Calculated properties

compound & symmetry & theory & remark & result \\
\hline
L21 Rh$_2$MnGe & - & r2SCAN meta-GGA & - & net magnetic moment 5.02 μB per formula unit \\
ReCoBe$_4$ & F$\bar{4}$3m & DFT (PBE) & - & magnetic moment per formula unit 1.12 μB \\
gadolinium orthovanadate & I4$_1$/a & PBEsol+SOC & other calculations of this phase find no net moment & magnetic moment 6.95 μB per formula unit \\
SrMnPtO6 & P312 & r2SCAN meta-GGA & - & net magnetisation per formula unit 0.00 μB \\
sulvanite copper niobium sulfide & - & HSE06+D3 & - & magnetic moment 0.00 μB per formula unit \\
Sr2Co2O5 & Pm & r²SCAN+U & - & total spin moment per formula unit 0.00 μB \\
LiGaGe & P6$_3$mc & r²SCAN+rVV10 & - & total magnetic moment per formula unit 0.00 μB \\
ZrNb$_3$Al$_2$C$_2$ & P3m1 & r2SCAN meta-GGA & - & magnetic moment per formula unit 0.00 μB \\